First-principles data

r2SCAN+rVV10 gives Rb3KTl4Cl8 in R-3m a unit cell volume (hexagonal axes, 48 atoms) of 1588 Å³.

GGA-PBEsol predicts that In3Ga3AsP5 in No. 8 has a unit cell volume (24 atoms) of 555.1 Å³ and a volume per atom of 23.13 Å³.

MS-B86bl predicts that URuB4 in No. 65 has a unit cell volume (Z = 4) of 238.2 Å³.

SevenNet-0 (machine-learned potential) gives FeCo4 in No. 12 a unit cell volume (10 atoms) of 110.6 Å³.

r²SCAN predicts that Ir4Ga3Ge4 in R-3m has a unit cell volume (hexagonal axes) of 547.5 Å³ and a number of atoms in the cell of 33.

SevenNet-0 (machine-learned potential) predicts that Ba4CaO5 in I4/mmm has a unit cell volume of 413.6 Å³, a number of formula units Z of 2 and a volume per atom of 20.68 Å³.

r²SCAN predicts that CsTi2Ru4As2 in No. 139 has a unit cell volume (Z = 2) of 370.6 Å³.

r²SCAN predicts that KGa4 in I4/mmm has a unit cell volume (10 atoms) of 213.7 Å³.

r²SCAN gives Hf2Cr3Ir in No. 194 a unit cell volume of 189.6 Å³, a number of formula units Z of 2 and a volume per atom of 15.80 Å³.

r²SCAN gives Tl2Ba3O6 in I4/mmm a unit cell volume (Z = 2) of 405.9 Å³.

optB86b-vdW gives K2CAs2 in No. 12 a unit cell volume (10 atoms) of 304.6 Å³.

r2SCAN+rVV10 predicts that C15H16FeO2 in No. 4 has a unit cell volume of 589.6 Å³ and a number of atoms in the cell of 68.

PET-OMat-S+D3(BJ) (machine-learned potential) gives delafossite CuGaO2 a unit cell volume (hexagonal axes) of 133.3 Å³ and a number of formula units Z of 3.

r²SCAN gives Rb2GeTeO6 in No. 146 a unit cell volume (hexagonal axes, Z = 3) of 464.7 Å³ and a volume per atom of 15.49 Å³.

TPSS gives zinc-blende AlAs in F-43m a unit cell volume (Z = 4) of 186.0 Å³.

GGA-PBEsol gives BaFCl in No. 129 a unit cell volume of 134.9 Å³ and a number of formula units Z of 2.